Sr2YFeO5 in Cmc21 by HSE06 → calculated band gap 4.26 eV
Lu6Zn4CdSi in Cmmm by HSE06 → calculated band gap 0.00 eV